First-principles data

Calculations on intermetallic Lu2OsIr [Fm-3m] (nonmagnetic calculation) with PBE yield a bulk modulus of 147 GPa.

With r²SCAN+rVV10, we obtain for the rubidium uranium oxide Rb2UO4 [I4/mmm] a bulk modulus of 65 GPa.

Calculations on AlB3N4 [P-4m2] (-2.25% (100) biaxial strain) with PBEsol yield a bulk modulus of 369 GPa.

Calculations on inverse perovskite Ca3TlN with r2SCAN yield a bulk modulus of 53 GPa.

With PET-MAD-S 1.6 (machine-learned potential), we obtain for the scandium aluminum arsenide ScAlAs2 [P3m1] a bulk modulus of 62 GPa.

Calculations on Li3(N3)2Cl [C2/m] with r²SCAN+rVV10 yield a bulk modulus of 38 GPa.

With PET-OMAD-S (machine-learned potential), we obtain for CsCl-type YIr a bulk modulus of 134 GPa.

Calculations on intermetallic NaPdPtZn3 [C222_1] with r2SCAN yield a bulk modulus of 65 GPa.

With r2SCAN, we obtain for Tm3CuGeS7 [P6_3] (nonmagnetic calculation) a bulk modulus of 69 GPa.

With PBEsol, we obtain for InAl2P2Sb [I-4m2] a bulk modulus of 67 GPa.

With r2SCAN, we obtain for LiUN2 [I41/amd] a bulk modulus of 161 GPa.

With LDA, we obtain for ScAl3N4 [Pm-3m] a bulk modulus of 255 GPa.

Calculations on LiLuGe [P63mc] with r2SCAN yield a bulk modulus of 70 GPa.

With PBEsol, we obtain for hcp Sc [P63/mmc] a bulk modulus of 57 GPa. In experiments on it, the bulk modulus is 56.7 GPa (α, hcp, 300 K).

Calculations on the strontium magnesium fluoride SrMg2F6 [P-31m] with r2SCAN yield a bulk modulus of 74 GPa.

With r²SCAN+rVV10, we obtain for Ga(OH)F2 [Cc] a bulk modulus of 81 GPa.